First-principles data

According to PET-OMat-S+D3(BJ) (machine-learned potential), a two-dimensional structure of ordered In0.5Ga0.5Se (space group P3m1, No. 156) (N = 4 layers) has a cleaving energy of 0.34 J/m2. According to PET-MAD-S 1.6+D3(BJ) (machine-learned potential), a two-dimensional structure of Cu2WS2Se2 (space group Fmm2, No. 42) (1 ML) has a cleaving energy of 0.38 J/m2. According to PBE+D3(BJ), a two-dimensional structure of HfPtS2Se2 (space group Pm, No. 6) (1 ML) has a cleaving energy of 0.48 J/m2. At the PBE+D3(BJ) level, a two-dimensional structure of LaOI (space group P4/nmm, No. 129) (1 ML) shows a cleaving energy of 0.32 J/m2. At the PBE+D3(BJ) level, a two-dimensional structure of YCl3 (space group C2/m, No. 12) (1 ML) shows a cleaving energy of 0.16 J/m2. At the PBE+D3(BJ) level, a two-dimensional structure of Bi2SSeTe (space group R3m, No. 160) (1 ML) shows a cleaving energy of 0.44 J/m2. At the r2SCAN+D3(BJ) level, a two-dimensional structure of InTeI (space group P21/c, No. 14) (1 ML) shows a cleaving energy of 0.21 J/m2. At the PBE+D3(BJ) level, a two-dimensional structure of BiSbS3 (space group Pnma, No. 62) (N = 2 layers) shows a cleaving energy of 0.63 J/m2. According to LDA, a two-dimensional structure of ordered InSe0.5S0.5 (space group C2/m, No. 12) (1 ML) has a cleaving energy of 0.49 J/m2. At the LDA level, a two-dimensional structure of beta-GaS (1 ML) shows a cleaving energy of 0.14 J/m2. At the MACE-MPA-0+D3(BJ) (machine-learned potential) level, a two-dimensional structure of Sb2S3 (space group R-3m, No. 166) (N = 2 layers) shows a cleaving energy of 0.32 J/m2. At the MACE-MPA-0+D3(BJ) (machine-learned potential) level, a two-dimensional structure of ordered Hf0.5Zr0.5NCl (space group R3m, No. 160) (N = 2 layers) shows a cleaving energy of 0.33 J/m2.